Calculated properties

| formula | space group | method | remark | result |
|---|---|---|---|---|
| Cd4Zn4S6TeSe | Fmm2 | GGA-PBE | - | unit cell volume 1569 Å³; number of atoms in the cell 64; volume per atom 24.52 Å³ |
| CsK3Mn2F12 | P-4m2 | PBE+U | - | unit cell volume 318.6 Å³; number of formula units Z 1 |
| SrAlSi | P-6m2 | r²SCAN | - | unit cell volume 74.73 Å³; number of atoms in the cell 3 |
| Ir2BeSi | P21 | r²SCAN | - | unit cell volume 99.20 Å³; number of atoms in the cell 8 |
| zinc-blende SiGe | F-43m | RPBE | - | unit cell volume 180.7 Å³; number of atoms in the cell 8 |
| Cs2InCl5 | Pnma | r²SCAN+rVV10 | - | unit cell volume 995.8 Å³; number of formula units Z 4; volume per atom 31.12 Å³ |
| MgCo6Ga6 | P6/mmm | PET-OMat-S (machine-learned potential) | - | unit cell volume (Z = 1) 174.7 Å³ |
| lanthanum tritelluride | Cmcm | PBE+D3(BJ) | - | unit cell volume 498.9 Å³; number of formula units Z 4 |
| chalcopyrite AgGaS2 | I-42d | GGA-PBEsol | - | unit cell volume (Z = 4) 335.3 Å³ |
| cobalt dioxide | Pbcn | r²SCAN+U | - | unit cell volume 101.0 Å³; number of formula units Z 4 |
| Pt2GeSi | P4mm | MS2 | - | unit cell volume 59.78 Å³; number of atoms in the cell 4 |
| CrVTe4 | Pnma | r²SCAN+rVV10 | - | unit cell volume (Z = 8) 1251 Å³ |
| Sc2CoNi2Si | C2/m | r²SCAN | - | unit cell volume (12 atoms) 162.0 Å³ |
| Na2BaGdF8 | I-4m2 | r²SCAN | - | unit cell volume 366.0 Å³; number of formula units Z 2; volume per atom 15.25 Å³ |
| Zn2P2S6 | C2/m | GGA-PBE | - | unit cell volume (Z = 2) 469.0 Å³ |
| Ba3MgO | Pm-3m | r²SCAN | - | unit cell volume (5 atoms) 175.7 Å³ |
| Zr3W2GaC4 | P63/mmc | r²SCAN | - | unit cell volume (Z = 2) 261.2 Å³; volume per atom 13.06 Å³ |
| Cu8S7Se | P3m1 | SevenNet-l3i5 (machine-learned potential) | - | unit cell volume 286.9 Å³; number of formula units Z 1; volume per atom 17.93 Å³ |
| cadmium hexafluorozirconate | Fm-3m | GGA-PBEsol | - | unit cell volume 603.0 Å³; number of formula units Z 4 |
| Sr4SnAs | Cmcm | PBEsol0 | - | unit cell volume 832.4 Å³; number of formula units Z 4 |
| CaGeTeSe | P2/m | GGA-PBEsol | - | unit cell volume 211.1 Å³; number of formula units Z 2 |
| SrB2O4 | Pbcn | r²SCAN | - | unit cell volume (28 atoms) 344.1 Å³ |
| potassium metavanadate | Pbcm | r²SCAN+rVV10 | - | unit cell volume (20 atoms) 303.8 Å³ |
| SrCu2O4 | Pbcm | HSE | - | unit cell volume 362.9 Å³; number of atoms in the cell 28; volume per atom 12.96 Å³ |
| CuPSe | Pmn21 | MACE-MPA-0 (machine-learned potential) | - | unit cell volume 108.3 Å³; number of atoms in the cell 6; volume per atom 18.04 Å³ |
| Ca3Sn2O7 | I4/mmm | PET-MAD-S 1.6 (machine-learned potential) | - | unit cell volume 321.4 Å³; number of formula units Z 2; volume per atom 13.39 Å³ |
| Ti2NiPtAl10 | I4/mmm | HSEsol | - | unit cell volume 433.8 Å³; number of atoms in the cell 28 |
| CsRbCd2Br6 | Fm-3m | GGA-PBEsol | - | unit cell volume 1311 Å³; number of formula units Z 4 |
| YLu2Au3 | P4/mmm | LAK | - | unit cell volume (Z = 1) 137.5 Å³ |
| Mg2AgGaSe4 | I-42m | r²SCAN | - | unit cell volume (Z = 2) 409.4 Å³ |
| ZrRu2N | P4/nmm | HSE12s | doubtful | unit cell volume (8 atoms) 105.6 Å³ |
| Cu2Ga2SeTe3 | Amm2 | GGA-PBEsol | doubtful: it relaxed to a cell whose proportions differ from the given one's by over 8% | unit cell volume 820.8 Å³; number of formula units Z 4; volume per atom 25.65 Å³ |